| compound | space group | system | functional | average volume per atom [Å3/atom] |
|---|---|---|---|---|
| Ba₂Sn(OH)₈ | P2₁/c | - | r2SCAN meta-GGA | 11.0 |
| MgPtPd₂ | P4/mmm | -1% (001) biaxial strain | HSE06 hybrid DFT | 15.1 |
| La₂Au₄Al₃Sn | P4̄m2 | - | r2SCAN meta-GGA | 21.6 |
| Ni₂₅Ge₉ | P3̄ | - | r2SCAN meta-GGA | 11.3 |
| ordered BaTe₀.₇₅Se₀.₂₅ | Pm3̄m | - | HSE06 hybrid DFT | 42.0 |
| Y₃LuSb₂Te₂ | Cm | - | r2SCAN+D3(BJ)-ATM | 28.8 |
| NbW₄Mo₂ | Cm | -1.5% (001) biaxial strain | r2SCAN meta-GGA | 15.9 |
| Sr₂LaTaO₆ | R3̄ | - | r2SCAN meta-GGA | 15.3 |